Compound & Space group & Functional & Remark & Result \\
\hline
YHfCo2 & P4/mmm & r2SCAN meta-GGA & - & C11 214 GPa; C12 60.5 GPa; C13 60.0 GPa; C33 214 GPa; C44 58.9 GPa; C66 64.8 GPa \\
monoclinic copper antimony diselenide & Pm & r²SCAN+rVV10 & - & C44 21.6 GPa; C55 14.0 GPa; C66 27.2 GPa; C15 7.9 GPa; C25 13.7 GPa; C35 16.9 GPa \\
Y6GeAs2Te3 & C2/m & r²SCAN+rVV10 & - & C11 134 GPa; C12 35.5 GPa; C13 49.5 GPa; C22 134 GPa; C23 49.7 GPa; C33 115 GPa \\
rhombohedral BiCr$_{3}$(BO$_{3}$)$_{4}$ & R32 & r²SCAN+U & - & C11 377 GPa; C12 171 GPa; C13 118 GPa; C33 218 GPa; C44 72.6 GPa; C14 36.8 GPa \\
monoclinic silver(I) dichromate & C2/m & r2SCAN meta-GGA & - & C46 0.5 GPa \\
monoclinic AsSeS & P2$_{1}$ & r²SCAN+rVV10 & - & C44 7.6 GPa; C55 2.4 GPa; C66 5.0 GPa; C15 2.4 GPa; C25 0.3 GPa; C35 0.9 GPa \\
Sc2W3O12 & P2/c & r2SCAN meta-GGA & - & C46 9.3 GPa \\
monoclinic Ca$_{2}$MgAu$_{2}$Ga$_{3}$ intermetallic & Cm & r2SCAN meta-GGA & - & C46 1.6 GPa \\
Ba3RuO6 & P21/c & r2SCAN meta-GGA & - & C46 10.8 GPa \\
CaAl4Si2O10(OH)2 & Cc & r2SCAN meta-GGA & - & C44 49.0 GPa; C55 53.8 GPa; C66 77.0 GPa; C15 -3.5 GPa; C25 0.4 GPa; C35 4.0 GPa \\
Ba3NiRu2O9 & P63/mmc & r²SCAN+U & - & C11 212 GPa; C12 80.8 GPa; C13 71.8 GPa; C33 226 GPa; C44 47.8 GPa \\
triclinic manganese indium gallium oxide (MnIn$_{2}$GaO$_{6}$) & P1 & r²SCAN+U & - & C44 68.3 GPa; C55 75.1 GPa; C66 85.6 GPa; C14 -10.4 GPa; C15 -17.8 GPa; C16 19.5 GPa \\
tetragonal lithium ytterbium fluoride & I4$_{1}$/a & r2SCAN meta-GGA & - & C11 136 GPa; C12 57.3 GPa; C13 66.0 GPa; C33 182 GPa; C44 42.3 GPa; C66 20.6 GPa \\
Sr2Sn(OH)8 & P21/c & r2SCAN meta-GGA & - & C11 99.4 GPa; C12 35.0 GPa; C13 34.0 GPa; C22 103 GPa; C23 41.8 GPa; C33 108 GPa \\
monoclinic Ga$_{2}$SnBi intermetallic & P2$_{1}$/m & r²SCAN+rVV10 & elastically unstable & C11 62.8 GPa; C12 45.9 GPa; C13 52.0 GPa; C22 60.0 GPa; C23 43.0 GPa; C33 53.8 GPa \\
orthorhombic LaMg$_{4}$Pd intermetallic & Pmma & r2SCAN meta-GGA & - & C44 25.5 GPa; C55 29.9 GPa; C66 41.4 GPa \\